DFT results

PET-OMat-S (machine-learned potential) run on Al4InAsPSb3 [Cm] finished: unit cell volume = 553.1 Å³, number of formula units Z = 2
MACE-MPA-0 (machine-learned potential) run on Mg2CdZnS4 [Cm] finished: unit cell volume = 369.9 Å³, number of formula units Z = 2
MACE-MPA-0 (machine-learned potential) run on Ti-Co-Al compound TiCo2Al2 [I4mm] finished: unit cell volume = 129.9 Å³, number of atoms in the cell = 10
PET-OMAD-S (machine-learned potential) run on Lu [P63/mmc] finished: unit cell volume = 54.07 Å³, number of atoms in the cell = 2